Calculated properties

Q: What does r2SCAN give for Th5Sn3 (P63/mcm)?
A: The total spin moment is 0.00 μB/formula unit.

Task: estimate the r2SCAN+rVV10 result for orthorhombic VCrO$_{5}$ (Pmn2$_{1}$, no. 31).
Answer: total spin moment 0.00 μB/formula unit